DFT results

Formula & Space group & Theory & Density-of-states mass of the holes [mₑ] & Holes' distance to the next band at their edge [eV] \\
\hline
AsB$_{3}$P$_{2}$ & R3m & r2SCAN & 0.679 & 0.00 \\